First-principles data

Calculations on Sc5Ni2Te (I4/mcm, #140) with r2SCAN yield a states at the Fermi level of 0.58 per eV per atom.